Sn$_{2}$PtIrLa (No. 129) / r2SCAN / volume-normalised absorption cross-section of a small spherical particle in water over 400–700 nm 23 μm²/μm³ / volume-normalised absorption cross-section of a small spherical particle in water over 700–1350 nm 7.1 μm²/μm³
Ge$_{2}$Sb$_{2}$Se$_{5}$ (No. 164) / r2SCAN+rVV10 / B$_{0}$ 42 GPa
Sn2Cd2SeTe3 (Pm) / PBEsol / ΔH$_{f}$ -0.29 eV atom⁻¹
I4/m Ti5Te4(110) on Cmc21 Zn2PN3(100) / r2SCAN+rVV10 with HSE06 band edges (remark: this method failed a lab check: a barrier's change between two metals on one substrate) / φ$_{Bn}$ 1.92 eV / φ$_{Bp}$ 2.29 eV
NbHf$_{3}$CN$_{2}$ (No. 107) / PBEsol / V/N 13.0 Å3/atom
Au$_{2}$Ba (11-22) surface (No. 191) / r2SCAN / work function φ 2.74 eV
Co$_{3}$S$_{4}$ (No. 12) / r2SCAN shifted to the HSE06 gap / n$_{∞}$ 4.19 / high-frequency dielectric constant 17.5 / index of refraction n for 589 nm light 5.10 / long-wavelength Δn 0.306 / birefringence Δn at 589 nm 2.300 / optical absorption edge at 1 μm⁻¹ (direct transitions only) 1.32 eV
ZnTi$_{3}$C$_{2}$ MAX phase / anisotropic Eliashberg theory in r2SCAN / r2SCAN superconducting critical temperature from the anisotropic Eliashberg equations with any spin–orbit coupling (SOC) correction applied 0.3 K
V6Mo2Mn (C2/m) / r2SCAN / maximum sphere-projected spin moment 1.69 μ_B
Pd5Al6 (Immm) / r2SCAN / ΔH$_{f}$ -0.83 eV atom⁻¹
C20H6F10N2O2 (P-1) / r2SCAN+rVV10 / energy above the convex hull 314 meV/atom / E$_{coh}$ 5.37 eV atom⁻¹ / crystal density 1.92 g/cm3
IrIn$_{6}$O$_{12}$ (No. 148) / r2SCAN / α$_{a}$ (300 K) 3.8 10⁻⁶/K / α$_{b}$ (300 K) 3.8 10⁻⁶/K / lattice thermal expansion coefficient (1/c)(dc/dT) at 300 K 11.6 10⁻⁶/K
Ni$_{5}$SrSb$_{2}$ (No. 71), 121Sb Mössbauer parameters / r2SCAN / Sb isomer shift relative to InSb 2.00 mm/s / quadrupole coupling eQV_zz at the Sb site 4.29 mm/s / electric field gradient V$_{zz}$ at Sb -9.79 ×10²¹ V/m² / Sb quadrupolar asymmetry parameter η$_{Q}$ 0.73
NdAu3Al7 (R-3c) / r2SCAN / lightness in the CIE L*a*b* color space 81 / a* (CIELAB colour) 0.00 / CIELAB b* 2 / CIELAB chroma C* 2
Ag2Au (Cmcm) / r2SCAN / average interband contribution to Im(ε) in the 800–2500 nm range 23
Sc$_{2}$MgS$_{4}$ thiospinel, uniaxial [001] strain of +3% / PBEsol (remark: without LO-TO splitting) / top zone-centre optical mode 360 1/cm